Task: estimate the r2SCAN+U result for RbCoAsF6 (P1, No. 1).
Answer: valence-band hole effective mass at an angle of 2° to a 10 m_0

Task: estimate the r2SCAN result for BaZn2In9 (P6/mmm, No. 191).
Answer: mean imaginary part of the interband dielectric function from 800 to 2500 nm 71

Q: What does r2SCAN give for a configurationally random alloy of Mn1.25Ti3.75Ge3 (P63/mcm, No. 193)?
A: The mixing energy is 14.4 meV/atom, the Ω (regular solution model) is 0.123 eV per shared site, the spin magnetisation per atom is 0.49 Bohr magnetons per atom, the density is 6.15 g/cm3 and the excess volume relative to Vegard's law is 1.4 %.

Task: estimate the BEEF-vdW result for CdHg2S2Se (R3m, No. 160).
Answer: mean atomic volume 28.8 Å³/atom